First-principles data

Within DFT (r2SCAN), Sr2BiO4 (Pbam) is found to have a color coordinate L* of 48, a CIE 1976 a* coordinate of -5, a yellowness (b*) of -2 and a C*_ab of 6. Within r²SCAN+rVV10, C10H8Cl4N2Re (Pc) is found to have an E_form of -0.23 eV per atom.